DFT results

formula  symmetry  theory  conventional cell volume [Å³]  number of formula units Z
B4U  P4/mbm, #127  r²SCAN  201.4  4